Simulation summary

rhombohedral Ca2IrAl [R3m, rhombohedral]; r²SCAN+rVV10; 450 nm reflectance 50 %; 550 nm reflectance 43 %; 633 nm reflectance 38 %; 650 nm reflectance 40 %
orthorhombic SrCu5Al7 [Imm2, orthorhombic]; r²SCAN; 450 nm reflectance 66 %; 550 nm reflectance 63 %; 633 nm reflectance 63 %; 650 nm reflectance 63 %
tetragonal La2HfRh4As3 [P-4m2, tetragonal]; r²SCAN; 450 nm reflectance 47 %; 550 nm reflectance 44 %; 633 nm reflectance 48 %; 650 nm reflectance 48 %
Y2Zn5Ga [Cmcm]; r²SCAN; 450 nm reflectance 48 %; 550 nm reflectance 50 %; 633 nm reflectance 59 %; 650 nm reflectance 60 %
tetragonal Mn3Co [P4/mmm, tetragonal]; r²SCAN; 450 nm reflectance 53 %; 550 nm reflectance 49 %; 633 nm reflectance 49 %; 650 nm reflectance 49 %
cubic La3FeSb [Pm-3m, cubic]; r²SCAN+rVV10; 450 nm reflectance 46 %; 550 nm reflectance 49 %; 633 nm reflectance 47 %; 650 nm reflectance 45 %
La2PtCu4Ga3 [P-4m2]; r²SCAN; 450 nm reflectance 51 %; 550 nm reflectance 57 %; 633 nm reflectance 62 %; 650 nm reflectance 62 %
orthorhombic YNiGa2 [Cmmm, orthorhombic]; r²SCAN; 450 nm reflectance 37 %; 550 nm reflectance 47 %; 633 nm reflectance 55 %; 650 nm reflectance 56 %
tetragonal LaPdBeN [P4/nmm, tetragonal]; r²SCAN; 450 nm reflectance 36 %; 550 nm reflectance 35 %; 633 nm reflectance 36 %; 650 nm reflectance 38 %
hexagonal La3Mg3PtIn2 [P-62m, hexagonal]; r²SCAN; 450 nm reflectance 54 %; 550 nm reflectance 60 %; 633 nm reflectance 55 %; 650 nm reflectance 54 %
tetragonal Sc6InBi [P4/mmm, tetragonal]; r²SCAN; 450 nm reflectance 40 %; 550 nm reflectance 43 %; 633 nm reflectance 48 %; 650 nm reflectance 48 %
Zr2GaN [R3m]; r²SCAN; 450 nm reflectance 49 %; 550 nm reflectance 50 %; 633 nm reflectance 51 %; 650 nm reflectance 50 %
hexagonal Al [P-62m, hexagonal]; r²SCAN; 450 nm reflectance 93 %; 550 nm reflectance 93 %; 633 nm reflectance 93 %; 650 nm reflectance 93 %
orthorhombic WRh5 [Amm2, orthorhombic]; r²SCAN; 450 nm reflectance 67 %; 550 nm reflectance 70 %; 633 nm reflectance 70 %; 650 nm reflectance 70 %
orthorhombic Y2PtCuGa4 [Amm2, orthorhombic]; r²SCAN; 450 nm reflectance 50 %; 550 nm reflectance 54 %; 633 nm reflectance 56 %; 650 nm reflectance 57 %
orthorhombic Sr2CuAu2 [Immm, orthorhombic]; r²SCAN; 450 nm reflectance 46 %; 550 nm reflectance 60 %; 633 nm reflectance 63 %; 650 nm reflectance 64 %
orthorhombic Y2Zn2Si3 [Cmcm, orthorhombic]; r²SCAN; 450 nm reflectance 53 %; 550 nm reflectance 54 %; 633 nm reflectance 57 %; 650 nm reflectance 56 %
orthorhombic NbNiPd [Cmcm, orthorhombic]; r²SCAN; 450 nm reflectance 57 %; 550 nm reflectance 57 %; 633 nm reflectance 56 %; 650 nm reflectance 56 %
YCuGa3 [I-4m2]; r²SCAN; 450 nm reflectance 52 %; 550 nm reflectance 52 %; 633 nm reflectance 54 %; 650 nm reflectance 55 %
Ho2Au [Pnma]; r²SCAN; 450 nm reflectance 45 %; 550 nm reflectance 52 %; 633 nm reflectance 54 %; 650 nm reflectance 54 %
tetragonal YMgRh4Al2 [P4/mmm, tetragonal]; r²SCAN; 450 nm reflectance 41 %; 550 nm reflectance 56 %; 633 nm reflectance 57 %; 650 nm reflectance 57 %
Hf2AuP [R-3m]; r²SCAN; 450 nm reflectance 43 %; 550 nm reflectance 50 %; 633 nm reflectance 57 %; 650 nm reflectance 58 %
tetragonal TaV5Mo4 [P4/mmm, tetragonal]; r²SCAN; 450 nm reflectance 56 %; 550 nm reflectance 59 %; 633 nm reflectance 59 %; 650 nm reflectance 59 %
tetragonal CaIr4Ge2 [P4_2/mnm, tetragonal]; r²SCAN; 450 nm reflectance 55 %; 550 nm reflectance 52 %; 633 nm reflectance 52 %; 650 nm reflectance 53 %